Simulation summary

r2SCAN meta-GGA gives TiSi(101)/Si(001) junction with Mo replacing Ti at the interface (0.84×10¹⁴ cm⁻²) (remark: an idealized interface; this method failed its lab check) a segregation energy from bulk TiSi of -0.14 eV and a Δφ_Bn, doped minus clean interface of -0.04 eV.
r2SCAN meta-GGA predicts that ZrAg₂CaF₈ [I4̄] has a cell volume per atom of 14.0 Å³/atom.
r2SCAN+rVV10 gives BiLa₄As₂ [Cmcm] a plasma energy ħω_p of 2.21 eV, a v_F,rms of 3.15 ×10⁵ m/s, an electrical resistivity times electron MFP of 33.1 ×10⁻¹⁶ Ω m², a plasma frequency along the direction where it is lowest of 1.12 eV, a Drude plasma energy (maximum over directions) of 2.81 eV and a product of resistivity and electron mean free path along the most favourable axis of 21.0 ×10⁻¹⁶ Ω m².
LAK predicts that SnInLaY [F4̄3m] has an average DOS within approximately ±0.2 eV of the Fermi level of 0.789 states/eV per atom and an avg. Fermi velocity v_F of 4.273 10⁵ m/s.
r2SCAN meta-GGA gives CuNi₄Hf [R3m] a theoretical VBM–CBM gap of 0.00 eV.
r2SCAN meta-GGA gives Ga₃Ni₂Mg [Cmcm] a distance between the nearest nickel and gallium atoms of 2.40 Å and a distance between the nearest magnesium and nickel atoms of 2.72 Å.
r2SCAN+rVV10 gives I-42m Cu2HgGeS4(001) on F-43m GaAs(110), fit 2 an ideal work of separation of 0.429 J/m^2, a closest atomic contact across the interface of 2.42 Å and an interface dipole (ID) of -0.0289 eV.
r2SCAN+U predicts that CoAs₂Te₂O₁₀ [P1̄] has a 45 component of the elastic stiffness tensor in Voigt notation of -8.3 GPa, a 46 component of the elastic stiffness tensor in Voigt notation of -4.8 GPa and a 56 component of the elastic stiffness tensor in Voigt notation of 6.6 GPa.
r2SCAN+U predicts that a (011̄8)-oriented surface of gaspéite (nickel carbonate) (O-terminated, with NiCO beneath) has a position of filled surface states above the valence band edge of 0.85 eV, a depth of empty surface states below the conduction band minimum of 0.67 eV and an azimuthally averaged tensile surface stress of 0.8 N/m.
r2SCAN meta-GGA predicts that ordered Hf₀.₁₂₅Ti₀.₈₇₅N [Fm3̄m] has a perceptual lightness L* of 89, an a* (CIELAB colour) of -6, a CIELAB b* (+ yellow, − blue) of 50 and a CIE 1976 a,b chroma of 51.
r2SCAN with HSE06 band edges predicts that Zn-site Ni (Ni_Zn) in BeZnSi₂N₄ [I4̄] has an emission bandwidth at room temperature for electron capture by a center of charge +1 of 0.52 eV.
r2SCAN+rVV10 predicts that IrNb₂S₆ [C2/m] has a DOS at the Fermi level of 0.16 per eV per atom.